When Ca<sub>2</sub>Zn<sub>3</sub> (P4/mbm) is calculated with DFT (r2SCAN), the volume of the unit cell is 231.7 Å³, the number of atoms in the cell is 10 and the volume per atom is 23.17 Å³.
We ran r2SCAN+rVV10 on Rb<sub>2</sub>CuHgBr<sub>6</sub> (P-1) and found that its volume of the unit cell is 608.4 Å³ and its number of atoms in the cell is 20.
We ran DFT-PBEsol on Bi<sub>2</sub>MoO<sub>6</sub> (Cmce) and found that its volume of the unit cell is 476.3 Å³, its number of formula units Z is 4 and its volume per atom is 13.23 Å³.
We ran DFT (r2SCAN) on YTh2SiN5 (Pna21) and found that its volume of the unit cell (Z = 4) is 490.3 Å³ and its volume per atom is 13.62 Å³.